Simulation summary

Bi2 Cs3 Pb1 (Ibam) by r2SCAN+rVV10 => imaginary part of the interband dielectric function at 3 eV 7.6, imaginary part of the interband dielectric function at 5 eV 3.9
In4 Y3 (R3̄), neutral Y vacancy, 28-atom cell, Y-rich by r2SCAN meta-GGA => defect formation energy 1.39 eV
CrNb4S8 (P63/mmc) by r2SCAN meta-GGA => Vzz(Cr) -1.49 ×10²¹ V/m², ηQ(Cr) 0.09, Cr quadrupolar coupling magnitude 5.39 MHz, highest Cr NQR frequency 2.70 MHz
Ag1 Bi5 S8 (F4̄3m) by r2SCAN+rVV10 => effective mass of electrons 0.47 m_e
Cl3 Zr1 (C2/m), at 600 K by r2SCAN+rVV10 => lattice thermal conductivity along [010] 1.6 W/(m·K)
Cd1 Ni2 Pd2 Sc2 Zn1 (P4̄m2) by GGA-PBEsol => density of states N(E) averaged over approximately EF ± 0.4 eV 0.616 states/eV per atom
Au2 Ti1 V5 (P4̄m2) by r2SCAN meta-GGA => imaginary part of the interband dielectric function at 3 eV 16, imaginary part of the interband dielectric function at 5 eV 7.2
C11H16ClN3O6S2 (P-1) by r2SCAN+rVV10 => valence-band separation Ev1 − Ev2 0.05 eV
TaN(101̄0) (P6̄2m)/CoSn(0001) (P6/mmm) by r2SCAN+rVV10 => shortest nearest-neighbor distance across the interface 1.86 angstrom
Rb2ZrTe3 (P21/c), elements: metals by r2SCAN meta-GGA => lowest formation energy of an AB + BA antisite defect pair 1.72 eV
AgAlTe₂(103) (I4̄2d) on a CuInTe₂(103) (I4̄2d) substrate, lattice match 2 by HSE06 hybrid DFT (remark: not checked against measurements) => barrier height for holes going from the film to the substrate -0.42 eV, barrier height for electrons going from the substrate to the film 0.70 eV
In4 Mg6 Sr1 (P6̄m2) by r2SCAN meta-GGA => elastic constant C11 62.2 GPa, elastic constant C12 36.0 GPa, elastic constant C13 23.4 GPa, elastic constant C33 82.4 GPa, elastic constant C44 27.9 GPa